Computed values

We ran PET-MAD-S 1.6 (machine-learned potential) on ScY3P4 in Pm-3m and found that its unit-cell volume (Z = 1) is 176.4 Å³ and its volume per atom is 22.05 Å³.
We ran MACE-MPA-0+D3(BJ) (machine-learned potential) on CuAsBr4 in C2/m and found that its unit-cell volume is 317.4 Å³, its number of atoms in the cell is 12 and its volume per atom is 26.45 Å³.
When AlRh in P4/mmm is calculated with LAK, the unit-cell volume is 27.17 Å³ and the number of atoms in the cell is 2.
When Cu2Co in I4/mmm is calculated with PBEsol, the unit-cell volume is 66.15 Å³, the number of atoms in the cell is 6 and the volume per atom is 11.03 Å³.